| Formula | Space group | Method | Calculated difference between the direct and fundamental band gaps (GLLB-SC) [eV] |
|---|---|---|---|
| Ba6SnNb4O18 | R-3m | GLLB-SC | 0.00 |